First-principles data

CsGeSbBr6 (No. 149); r²SCAN+rVV10; hole mass (in the ab plane) 17 m_e; hole mass (along c) 22 m_e